Calculations on In₃AlP₄ (space group P4̄3m, cubic) with HSEsol yield a magnetic moment of 0.00 μB per formula unit.